[PET-MAD-S 1.6+D3(BJ) (machine-learned potential)] 2H-GaP: volume of the conventional unit cell (4 atoms) = 79.76 Å³, volume per atom = 19.94 Å³
[DFT-HSE06] AgSbS2 (P2/c): unit cell volume (16 atoms) = 358.9 Å³
[DFT-r2SCAN] CaB6 (Pm-3m): unit cell volume (7 atoms) = 70.77 Å³, volume per atom = 10.11 Å³
[PET-OMAD-S+D3(BJ) (machine-learned potential)] Te4As3PSe2 (Cm): unit cell volume = 471.2 Å³, number of atoms in the cell = 20
[OFR2] TiRhAl2 (P4mm): unit cell volume = 58.48 Å³, number of formula units Z = 1
[vdW-DF3-opt1] La2CoPtGa4Al8 (I4/mmm): cell volume V = 585.6 Å³, number of atoms in the cell = 32
[DFT-HSE06] HgCd2ZnSb4 (P21): unit cell volume = 451.7 Å³, number of formula units Z = 2, volume per atom = 28.23 Å³
[rVV10] Ta2Te3 (C2/m): cell volume V (Z = 4) = 544.8 Å³, volume per atom = 27.24 Å³